Sc3HfZr2N6 (C2/m) by DFT-r2SCAN -> volume of the conventional unit cell (Z = 2) 279.1 Å³
Pd$_3$La$_4$O$_8$ (I4/mmm, #139) by DFT-HSE06 -> volume of the conventional unit cell (Z = 2) 437.7 Å³
FeCrCl$_4$ (Cm, #8) by rev-vdW-DF2 -> volume of the conventional unit cell (12 atoms) 252.3 Å³, volume per atom 21.03 Å³
LiRhNiIn (F-43m) by DFT-r2SCAN -> volume of the conventional unit cell (16 atoms) 224.1 Å³, volume per atom 14.00 Å³
ReHf$_2$Li (Fm-3m, #225) by DFT-r2SCAN -> volume of the conventional unit cell (Z = 4) 280.2 Å³
Mn$_2$SnF$_6$ (P-31m, #162) by MACE-MPA-0 (machine-learned potential) -> volume of the conventional unit cell (Z = 1) 145.7 Å³
Au$_4$Ba$_2$Ge$_3$Si (P-4m2, #115) by DFT-r2SCAN -> volume of the conventional unit cell 224.1 Å³, number of formula units Z 1
HfSiN2O (Cc) by DFT-PBE -> volume of the conventional unit cell 307.4 Å³, number of atoms in the cell 20, volume per atom 15.37 Å³
body-centered cubic W by BEEF-vdW -> volume of the conventional unit cell (2 atoms) 32.30 Å³
ScGeSbTeSe$_3$ (Pm, #6) by rev-vdW-DF2 -> volume of the conventional unit cell 366.8 Å³, number of formula units Z 2
K$_2$Ge$_2$Si$_2$O$_7$ (P-3m1, #164) by DFT-r2SCAN -> volume of the conventional unit cell 192.0 Å³, number of atoms in the cell 13
Mg3Al (Fmmm) by DFT-HSE06 -> volume of the conventional unit cell (Z = 4) 335.8 Å³
M'-TaYO$_4$ by PET-MAD-S 1.6+D3(BJ) (machine-learned potential) -> volume of the conventional unit cell (Z = 2) 145.7 Å³, volume per atom 12.14 Å³
Al$_3$GaO$_6$ (R-3, #148) by PET-MAD-S 1.6 (machine-learned potential) -> volume of the conventional unit cell (hexagonal axes, 30 atoms) 280.1 Å³
CsK2HgBr5 (Immm) by r2SCAN+rVV10 -> volume of the conventional unit cell (Z = 2) 654.8 Å³
B$_2$Al$_4$N$_3$As$_3$ (Cm, #8) by DFT-PBEsol -> volume of the conventional unit cell 358.2 Å³, number of formula units Z 2, volume per atom 14.92 Å³
Cd$_2$Zn$_3$BeS$_4$Se$_2$ (P1, #1) by DFT-PBEsol -> volume of the conventional unit cell (Z = 1) 249.4 Å³, volume per atom 20.78 Å³
CsH$_2$I (Pmmn, #59) by SCAN+rVV10 -> volume of the conventional unit cell 241.2 Å³, number of formula units Z 2
Ru$_3$W$_2$Ta$_4$ (P-3m1, #164) by MS0 -> volume of the conventional unit cell 141.8 Å³, number of atoms in the cell 9
Sn$_4$Pb$_2$Pt$_2$Ir$_3$ (P-3m1, #164) by DFT-r2SCAN -> volume of the conventional unit cell 236.8 Å³, number of formula units Z 1
Al$_2$AuPt$_2$Zr$_3$Mg (Amm2, #38) by DFT-r2SCAN -> volume of the conventional unit cell 331.4 Å³, number of formula units Z 2, volume per atom 18.41 Å³
CoTe$_2$ (P-3m1, #164) by MACE-MPA-0 (machine-learned potential) -> volume of the conventional unit cell 70.24 Å³, number of atoms in the cell 3, volume per atom 23.41 Å³
Ca3NBi (P63/mmc) by DFT (LDA) -> volume of the conventional unit cell 231.4 Å³, number of formula units Z 2
AlIn$_2$N$_3$ (P3m1, #156) by DFT-PBEsol -> volume of the conventional unit cell 82.75 Å³, number of formula units Z 1
Ir$_4$YMg (F-43m, #216) by DFT-HSE06 -> volume of the conventional unit cell 407.1 Å³, number of atoms in the cell 24
AlPtMo$_3$Nb$_3$ (Pmm2, #25) by DFT-PBEsol -> volume of the conventional unit cell 127.3 Å³, number of formula units Z 1
In$_2$Pd$_6$B (Fm-3m, #225) by DFT-r2SCAN -> volume of the conventional unit cell 545.0 Å³, number of atoms in the cell 36, volume per atom 15.14 Å³
GaInPd$_4$Sr$_2$ (C2/c, #15) by DFT-r2SCAN -> volume of the conventional unit cell 732.9 Å³, number of atoms in the cell 32, volume per atom 22.90 Å³
ZrVSbO7 (Cc) by r2SCAN+rVV10 -> volume of the conventional unit cell (Z = 4) 461.6 Å³, volume per atom 11.54 Å³
MgLi$_2$I$_4$ (Cmmm, #65) by PET-MAD-S 1.6+D3(BJ) (machine-learned potential) -> volume of the conventional unit cell 412.9 Å³, number of formula units Z 2
C$_2$Si$_3$Ge$_5$ (R3m, #160) by DFT-HSE06 -> volume of the conventional unit cell (hexagonal axes) 525.9 Å³, number of formula units Z 3
AgZn2InPo4 (I-42m) by r2SCAN+rVV10 -> volume of the conventional unit cell 540.3 Å³, number of atoms in the cell 16